{"compound": "potassium lithium zinc sulfide (KLiZnS2)", "space_group": "I-4m2, no. 119", "method": "r2SCAN meta-GGA", "nearest neighbours (Li–S) [Å]": 2.38, "nearest neighbours (Zn–S) [Å]": 2.38, "nearest neighbours (K–S) [Å]": 3.41}
{"compound": "BaPtBi", "space_group": "P-6m2", "method": "r2SCAN+rVV10", "formation energy [eV per atom]": -0.86}